| Formula | Space group | Functional | Result | observed |
|---|---|---|---|---|
| NiCo2Mn3(PO4)6 | P1, no. 1 | r2SCAN+U | magnetisation 0.20 T | - |
| Cs4PuF10 | I4/m, no. 87 | r2SCAN meta-GGA | magnetisation 0.068 T; spin polarisation at Fermi level 100 % | - |
| Sc6Ga2Sn | Immm, no. 71 | r2SCAN meta-GGA | magnetisation 0.10 T; spin polarisation at Fermi level 53 % | - |
| Mn2Rh2O7 | Fd-3m, no. 227 | r2SCAN+U | magnetisation 0.60 T; spin polarisation at Fermi level 100 % | - |
| K4CeY3Te8 | R-3m, no. 166 | r2SCAN+rVV10 | magnetisation 0.020 T | - |
| cubic double perovskite Sr2FeMoO6 | - | r2SCAN meta-GGA | magnetisation 0.38 T; spin polarisation at Fermi level -100 % | Sr2FeMoO6 (orthorhombic): saturation magnetisation = 0.25 T |
| Mo3O4(PO4)3 | P-1, no. 2 | r2SCAN+U | magnetisation 0.039 T | - |
| MgMn5FeO12 | P1 | r2SCAN+U+rVV10 | magnetisation 0.63 T | - |
| HgNpVI6 | P312, no. 149 | r2SCAN+U+rVV10 | magnetisation 0.18 T | - |
| Mn4O7F | Cc, no. 9 | r2SCAN+U | magnetisation 0.71 T | - |
| Ba3Sc2PuO9 | P-3m1, no. 164 | r2SCAN+U | magnetisation 0.11 T | - |
| Ni4RhPt | P4/mmm, no. 123 | r2SCAN meta-GGA | magnetisation 0.72 T; spin polarisation at Fermi level -70 % | - |
| LaNi2Pd3 | P6/mmm, no. 191 | r2SCAN meta-GGA | magnetisation 0.15 T; spin polarisation at Fermi level -59 % | - |
| Ti2Co2RhIrAl2 | P-4m2 | r2SCAN meta-GGA | magnetisation 0.007 T; spin polarisation at Fermi level 2 % | - |
| Ce(HCO2)3 | R3m | r2SCAN+U | magnetisation 0.086 T | - |
| Rb2Co3AcF12 | R-3 | r2SCAN+U | magnetisation 0.42 T; spin polarisation at Fermi level -100 % | - |